Calculated properties

Crystal & Symmetry & Theory & Formation energy [eV per atom] \\
\hline
Ca4Pt & Pm-3m & r²SCAN & -0.5 \\